DFT results

rhombohedral Na2MgZnF6 [R3] | SevenNet-0 (machine-learned potential) | lowest optical phonon at the zone centre (negative if imaginary): 79.10 cm⁻¹
FeIn(AsO4)2 [I-4m2] | r²SCAN+U | energy above hull: 75 meV/atom | density: 5.42 g/cm³
Rb2Sr(SeO4)2 [R-3m] | r2SCAN | distance to the next valence band: 0.00 eV
Ni2Cu2AlIn2 [Amm2] | PET-OMat-S (machine-learned potential) | volume: 14 Å³ per atom
tetragonal SrNbPSe2 [P4/mmm] | r2SCAN | density: 4.864 g/cm³ | mean distance to the nearest neighbour: 2.689 Å | lattice constant a: 5.118 Å | lattice constant c: 4.816 Å | mean distance from the Se site to its 2 nearest neighbours: 2.559 Å
orthorhombic AuAlTe2 [Ibam] | HSE06 + spin-orbit coupling | undoped Seebeck coefficient with scattering by density of states (900 K): -501 μV/K
monoclinic Pt2IrO6 [C2/m] | r²SCAN+rVV10 | nearest neighbours (Ir–O): 2.01 Å | nearest neighbours (Pt–O): 2.01 Å
Ag(111) bonded to Ni2B(101) | r²SCAN+rVV10 | work of separation: 2.83 J/m² | work of adhesion (at most twice the metal's surface energy): 2.48 J/m² | contact angle: 0 degrees | spacing: 2.00 Å
TlH2SCl [Pmma] | r²SCAN+rVV10 shifted to the HSE06 gap | refractive index at 589 nm (along a): 2.01 | refractive index at 589 nm (along b): 2.01 | refractive index at 589 nm (along c): 1.96
C9H9BrO3 [P21] | r²SCAN+rVV10 | energy above hull: 218 meV/atom | cohesive energy: 4.87 eV/atom | density: 1.82 g/cm³
rhombohedral ScInSe2 [R-3m] | r²SCAN+rVV10 | elastic constant (C11): 88.4 GPa | elastic constant (C12): 23.8 GPa | elastic constant (C13): 28.9 GPa | elastic constant (C33): 90.3 GPa | elastic constant (C44): 28.6 GPa | elastic constant (C14): 11.4 GPa
monoclinic PtAuZn [P2/m] | r2SCAN | absorption of a small sphere in water (400 to 700 nm): 21 μm²/μm³ | absorption of a small sphere in water (700 to 1350 nm): 4.6 μm²/μm³
monoclinic Ba3Mg7Ge4 [C2/m] | r2SCAN | elastic constant (C44): 37.4 GPa | elastic constant (C55): 21.9 GPa | elastic constant (C66): 35.3 GPa | elastic constant (C15): 0.3 GPa | elastic constant (C25): -3.8 GPa | elastic constant (C35): 9.5 GPa
ZnPdPt2O6 [Cmmm] | r2SCAN | electron mass (along c): 1.9 m_e | electron mass (along b): 3.0 m_e | electron mass (along a): 4.6 m_e
cubic HfMoMn4 [F-43m] | r2SCAN | magnetic moment: 0.0 μB per atom
rhombohedral SrReF6 [R-3] | SevenNet-0+D3(BJ) (machine-learned potential) (remark: doubtful: it relaxed to a cell whose proportions differ from the given one's by over 8%) | bulk modulus: 12 GPa
monoclinic BaVSe3 [P21/m] | HSE06 | calculated least direct gap: 1.18 eV
In0.5625Al0.1875Ga0.25P/GaAs heterojunction on a (001) GaAs substrate | HSE06 + spin-orbit coupling | electron barrier from the first layer into the second: -0.245 eV | hole barrier from the first layer into the second: -0.536 eV | calculated first layer's gap: 2.085 eV | calculated second layer's gap: 1.304 eV
trigonal LiRhS2 [P-3m1] | r2SCAN | lowest optical phonon at the zone centre (negative if imaginary): 178.3 cm⁻¹ | mean electronic relative permittivity: 11.67 | long-wavelength refractive index (mean over directions): 3.416
monoclinic Ca2MnTaO6 [P21/c] | r²SCAN+U | distance to the next valence band of its spin: 0.00 eV
YCoAl4 [Pmma] | r2SCAN | colour CIELAB (L*): 78 | colour CIELAB (a*): 4 | colour CIELAB (b*): 0.00 | colour CIELAB (C*): 4
HgC4N2H4Br2 [Imma] | r²SCAN+rVV10 | field gradient Vzz (N): -8.38 ×10²¹ V/m² | quadrupole coupling size (N): 4.14 MHz | highest NQR line (N): 3.29 MHz | field gradient Vzz (Br): -19.7 ×10²¹ V/m² | field gradient's asymmetry (Br): 0.24
trigonal TlGa3Al2P6 [P3m1] | MACE-MPA-0 (machine-learned potential) | volume: 22 Å³ per atom
C14H14Cl2CuN2O2 [P-1] | r²SCAN+rVV10 | field gradient Vzz (Cl): 11.5 ×10²¹ V/m² | field gradient's asymmetry (Cl): 0.13 | quadrupole coupling size (Cl): 22.8 MHz | highest NQR line (Cl): 11.4 MHz